Simulation summary

Task: estimate the DFT (r2SCAN) result for Sc<sub>2</sub>SiTe [P6<sub>3</sub>/mmc] (temperature: 300) (remark: without scattering by electrons; metallic, and in good metals electrons carry most of the heat; the lattice part leaves out scattering by electrons, so may be too high).
Answer: LTC in the direction of easiest heat flow at 300 K from the phonon Boltzmann equation at the r2SCAN level 8.07 W/(m K), isotopically pure average lattice thermal conductivity at 300 K (r2SCAN, BTE) 8.29 W/(m K), BTE-calculated LTC along the a axis at 300 K using r2SCAN 8.07 W/(m K), r2SCAN lattice thermal conductivity κ<sub>L</sub> in the b direction at 300 K from the phonon Boltzmann equation 8.07 W/(m K) and c-axis κ<sub>lat</sub> at 300 K from first-principles Boltzmann transport (r²SCAN) 7.70 W/(m K)

Task: estimate the r2SCAN+rVV10 result for rhombohedral CdCl<sub>2</sub> (0001) on monoclinic AlGa<sub>3</sub>N<sub>4</sub> (010) [wurtzite (11-20)].
Answer: ideal work of separation (W<sub>sep</sub>) 0.243 J m⁻², smallest cross-interface atomic separation 2.98 Å and interface dipole potential step ΔV -0.205 eV

Q: What does r2SCAN+rVV10 give for As<sub>3</sub>Ba<sub>2</sub>Si [Cmce]?
A: The occupied As 4p band center relative to the Fermi level is -1.63 eV.

Q: What does DFT (r2SCAN) give for AgCa<sub>3</sub>Sn<sub>12</sub> [P4/mmm]?
A: The average Bader volume per Ca atom is 14.5 Å3, the average Bader volume per Ag atom is 21.3 Å3 and the average Bader volume per Sn atom is 29.7 Å3.

Task: estimate the DFT (r2SCAN) result for CuHfRhSc [F-43m].
Answer: compression modulus 143 GPa

Task: estimate the DFT (r2SCAN) result for LaMo<sub>4</sub>Na<sub>5</sub>O<sub>16</sub> [I4<sub>1</sub>/a].
Answer: elastic constant C<sub>16</sub> -4.6 GPa

Task: estimate the DFT (r2SCAN) result for Al<sub>2</sub>MnSSe<sub>3</sub> [P1] (at a temperature of 600 K).
Answer: κ<sub>lat</sub> (a axis) 3.0 W/(m K), κ<sub>L</sub>,b 3.2 W/(m K) and lattice thermal conductivity κ<sub>l</sub> in the c direction 3.9 W/(m K)

Task: estimate the DFT (PBEsol) result for Mg substituting for Ni in SrNiO3 [Pm-3m] (1 in 8) (remark: doubtful).
Answer: substitution energy -3.1 eV

Task: estimate the DFT (r2SCAN) result for MnPd<sub>2</sub> [Pnma].
Answer: maximum local magnetic moment 4.16 μ_B, magnetic polarization J 0.00 T, absolute value of the spin polarization at E<sub>F</sub> 0.00 % and lowest energy among non-FM spin configurations, referenced to FM -87 meV per magnetic atom
Experiment gives it an ordered moment of 4 μB (orthorhombic, powder, for Mn, sample with 32 at% Mn, neutron diffraction).

Q: What does r2SCAN+rVV10 shifted to the HSE06 gap give for Cl<sub>3</sub>Cs<sub>8</sub>F<sub>3</sub>O [R-3m]?
A: The long-wavelength limit of the optical refractive index n<sub>∞</sub> is 1.63, the high-frequency dielectric constant ε<sub>∞</sub> is 2.66, the real refractive index (589 nm) is 1.67, the long-wavelength Δn is 0.002, the double refraction for 589 nm light is 0.006 and the Abbe value is 16.

Task: estimate the r2SCAN+U+rVV10 result for Br<sub>14</sub>Cs<sub>6</sub>Fe<sub>3</sub> [P1].
Answer: energy above the ground-state hull 52 meV atom⁻¹ and crystallographic density D<sub>x</sub> 3.86 g/cc

Q: What does DFT (r2SCAN) give for phenakite-type BeN<sub>4</sub>P<sub>2</sub> (at a temperature of 600 K)?
A: The lattice component of thermal conductivity (κ<sub>l</sub>) is 33 W/(m K), the lattice thermal conductivity κ<sub>pure</sub> of isotopically pure material is 33 W/(m K), the lattice thermal conductivity at a grain size of 100 nm is 16 W/(m K), the thermal diffusivity of the lattice is 9.3 mm²/s, the ρc_v is 3.58 MJ/(m³ K) and the specific-heat-weighted anharmonic phonon linewidth in percent of frequency is 0.61.

Task: estimate the r2SCAN+rVV10 with HSE06 band edges result for tetragonal HgCdTe<sub>2</sub> (001) [zincblende (100)] with a tetragonal Ba<sub>3</sub>In<sub>2</sub>O<sub>6</sub> (001) overlayer.
Answer: VBM of Ba<sub>3</sub>In<sub>2</sub>O<sub>6</sub> relative to HgCdTe<sub>2</sub> -1.11 eV and CBM of Ba<sub>3</sub>In<sub>2</sub>O<sub>6</sub> relative to HgCdTe<sub>2</sub> 0.574 eV

Q: What does DFT (r2SCAN) give for Hf<sub>2</sub>InPd<sub>2</sub>Sb [I-42d] (remark: without LO-TO splitting)?
A: The highest Γ-point phonon frequency is 196 cm-1.

Task: estimate the r2SCAN with HSE06 band edges result for a substitutional Li impurity at the Sr site in Ca<sub>3</sub>Ge<sub>2</sub>Sr [Pmc2<sub>1</sub>] (in the growth limit that most favours this defect).
Answer: midgap formation energy 0.55 eV

Q: What does DFT (r2SCAN) give for Mg2Pd3Au3 [Pmmm]?
A: The volume-normalized absorption cross section of a small nanosphere in water (400–700 nm) is 19 μm²/μm³ and the volume-normalized absorption cross section of a small nanosphere in water (700–1350 nm) is 4.4 μm²/μm³.

Q: What does perturbation theory (r2SCAN) give for cubic Sr2Si [Fm-3m] (temperature: 900, bands: hse06, carriers: electrons, doping: 19)?
A: The ε<sub>∞</sub> (AMSET input) is 9.3.

Q: What does DFT (r2SCAN) give for K2LaNb6Cl18 [R-3]?
A: The principal component of the electric field gradient at the potassium site is 0.188 ×10²¹ V/m², the η<sub>Q</sub>(K) is 0.00, the absolute value of the nuclear quadrupole coupling constant of potassium is 0.275 MHz, the K NQR frequency ν<sub>NQR</sub> (highest line) is 0.137 MHz, the principal component of the electric field gradient at the lanthanum site is -0.086 ×10²¹ V/m² and the η<sub>Q</sub>(La) is 0.00.

Q: What does DFT (r2SCAN) give for BaCaGa2 [Cmcm]?
A: The real part of the relative permittivity at 633 nm is 7.7 and the imaginary permittivity ε″ at 633 nm is 19.

Q: What does r2SCANh give for CdF<sub>6</sub>Sr<sub>2</sub> [Cmce]?
A: The computed direct gap E<sub>g</sub>,dir is 6.317 eV.

Q: What does r2SCAN+rVV10 give for cubic TiC (100) on cubic MgSe<sub>2</sub> (100) (remark: this method failed a lab check: work of separation)?
A: The ideal work of separation (W<sub>sep</sub>) is 0.60 J m⁻².

Task: estimate the HSE06+D3 result for Se<sub>2</sub>Zr [R-3m] ((0001) in-plane biaxial strain of -1.5%).
Answer: computed band gap 0.7 eV
In experiments on unstrained Se2Zr (1T, P-3m1), the band gap is 1.1 eV.

Q: What does DFT (r2SCAN) give for AsRhSr [P2<sub>1</sub>3]?
A: The compression modulus is 83 GPa.

Q: What does vdW-DF3-opt1 give for Ru<sub>6</sub>Si<sub>5</sub>Ti (010) [Cmmm] (18.7 Å thin film)?
A: The density of states N(E) averaged over approximately E<sub>F</sub> ± 0.2 eV is 0.292 states/eV per atom.